Hf5NbRh4 in P4/mmm
functional: DFT (r2SCAN)
density of states at the Fermi level with spin-orbit coupling: 0.72 per eV per atom
cohesive energy per atom with spin-orbit coupling (SOC): 6.48 eV per atom

Sr2AgAuP2 in No. 187
functional: DFT (r2SCAN)
density of states at the Fermi level with spin-orbit coupling: 0.011 per eV per atom

Ba3SbO6 in No. 14
functional: DFT (r2SCAN)
density of states at the Fermi level with spin-orbit coupling: 0.34 per eV per atom

Nb3WS6 in No. 182
functional: DFT (r2SCAN)
density of states at the Fermi level with spin-orbit coupling: 0.20 per eV per atom
cohesive energy per atom with spin-orbit coupling (SOC): 5.54 eV per atom

TaNiVS4 in No. 74
functional: DFT (r2SCAN)
density of states at the Fermi level with spin-orbit coupling: 0.32 per eV per atom
cohesive energy per atom with spin-orbit coupling (SOC): 5.09 eV per atom

RhPt3In in Cmcm
functional: DFT (r2SCAN)
density of states at the Fermi level with spin-orbit coupling: 0.79 per eV per atom

HfFeGa5 in P4/mmm
functional: DFT (r2SCAN)
density of states at the Fermi level with spin-orbit coupling: 0.36 per eV per atom

Fe2Te3Se in No. 6
functional: DFT (r2SCAN)
density of states at the Fermi level with spin-orbit coupling: 0.31 per eV per atom

La2HgGe2 in No. 127
functional: DFT (r2SCAN)
density of states at the Fermi level with spin-orbit coupling: 0.50 per eV per atom

V2FePt8 in No. 12
functional: DFT (r2SCAN)
density of states at the Fermi level with spin-orbit coupling: 0.79 per eV per atom
cohesive energy per atom with spin-orbit coupling (SOC): 5.41 eV per atom

Ba2Zn4AlSn3 in No. 115
functional: DFT (r2SCAN)
density of states at the Fermi level with spin-orbit coupling: 0.26 per eV per atom

LaScAu2Ga2 in No. 164
functional: DFT (r2SCAN)
density of states at the Fermi level with spin-orbit coupling: 0.34 per eV per atom

YbBe13 in No. 226
functional: DFT (r2SCAN)
density of states at the Fermi level with spin-orbit coupling: 0.32 per eV per atom

Sr2MgIn3Sn4 in No. 115
functional: DFT (r2SCAN)
density of states at the Fermi level with spin-orbit coupling: 0.29 per eV per atom

Pd3AuZn6 in No. 11
functional: DFT (r2SCAN)
density of states at the Fermi level with spin-orbit coupling: 0.30 per eV per atom

Hf4CoGe in P4/mcc
functional: DFT (r2SCAN)
density of states at the Fermi level with spin-orbit coupling: 1.11 per eV per atom